{"formula": "cubic TiFeRuSn", "sg": "F-43m", "xc": "r2SCAN", "F_vib(50 K) [meV per atom]": 37, "F_vib(100 K) [meV per atom]": 35, "F_vib(200 K) [meV per atom]": 21, "F_vib(298 K) [meV per atom]": -3, "F_vib(600 K) [meV per atom]": -119, "F_vib(1000 K) [meV per atom]": -332}
{"formula": "orthorhombic K2VAs2", "sg": "Ibam", "xc": "r2SCAN+rVV10", "F_vib(50 K) [meV per atom]": 26, "F_vib(100 K) [meV per atom]": 21, "F_vib(200 K) [meV per atom]": -3, "F_vib(298 K) [meV per atom]": -37, "F_vib(600 K) [meV per atom]": -187, "F_vib(1000 K) [meV per atom]": -444}
{"formula": "monoclinic AgCu3F6", "sg": "C2/m", "xc": "r2SCAN", "F_vib(50 K) [meV per atom]": 38, "F_vib(100 K) [meV per atom]": 35, "F_vib(200 K) [meV per atom]": 17, "F_vib(298 K) [meV per atom]": -10, "F_vib(600 K) [meV per atom]": -136, "F_vib(1000 K) [meV per atom]": -361}
{"formula": "monoclinic Ca3Mo2O7", "sg": "Cc", "xc": "r2SCAN+U", "F_vib(50 K) [meV per atom]": 62, "F_vib(100 K) [meV per atom]": 60, "F_vib(200 K) [meV per atom]": 52, "F_vib(298 K) [meV per atom]": 36, "F_vib(600 K) [meV per atom]": -52, "F_vib(1000 K) [meV per atom]": -224}
{"formula": "CrBr3", "sg": "R-3", "xc": "r2SCAN+U+rVV10", "F_vib(50 K) [meV per atom]": 28, "F_vib(100 K) [meV per atom]": 23, "F_vib(200 K) [meV per atom]": 0.0, "F_vib(298 K) [meV per atom]": -33, "F_vib(600 K) [meV per atom]": -178, "F_vib(1000 K) [meV per atom]": -430}